First-principles data

* Nb3Mo2Tc3 (Pmmm, No. 47): r²SCAN volume of the unit cell 127.3 Å³, number of atoms in the cell 8
* BaW2Se6 (C2/m, No. 12): OFR2 unit cell volume (Z = 2) 499.3 Å³, volume per atom 27.74 Å³
* CoFe2Se2S (Pmmn, No. 59): r²SCAN unit-cell volume 250.4 Å³, number of atoms in the cell 12, volume per atom 20.87 Å³
* RhGeTe (Pbca, No. 61): r²SCAN volume of the conventional unit cell 476.6 Å³, number of atoms in the cell 24